| formula | symmetry | method | birefringence δ | refraction index |
|---|---|---|---|---|
| lutetium pyrogermanate | C2/m, #12 | r2SCANh, of the electrons alone, at long wavelengths | 0.038 | 1.791 |
| Bi3LiS5 | P-1, #2 | r2SCAN, of the electrons alone, at long wavelengths | 0.406 | 3.248 |
| TaZrLaSrO4N2 | Pc, #7 | HSE06, of the electrons alone, at long wavelengths | 0.110 | 2.361 |
| double perovskite RuLa2LiO6 | - | HSE06, on the structure from r2SCAN, of the electrons alone, at long wavelengths | 0.039 | 2.248 |
| Ga2Si2O7 | P-1 | HSE06, of the electrons alone, at long wavelengths | 0.039 | 1.708 |
| Ba9La2Ti12O36 | Cm | r2SCAN, of the electrons alone, at long wavelengths | 0.082 | 2.333 |
| AlZnON | P4_12_12, #92 | r2SCANh, of the electrons alone, at long wavelengths | 0.001 | 2.127 |